CrPd14Ga (space group P4/mmm, No. 123) / r²SCAN / mean atoms-in-molecules (AIM) basin volume for Cr 10.4 Å^3 / mean atoms-in-molecules (AIM) basin volume for Pd 15.3 Å^3 / mean atoms-in-molecules (AIM) basin volume for Ga 11.6 Å^3